DFT results

compound, space group, functional, unit cell volume [Å³], number of atoms in the cell
KAuGe, P6₃/mmc, DFT-PBE, 177.2, 6